Computed values

Task: estimate the r2SCAN result for tetragonal Mg3ZnAl12 (#123).
Answer: imaginary part of the dielectric constant due to interband transitions at 3 eV 7.3 and imaginary part of the dielectric constant due to interband transitions at 5 eV 1.3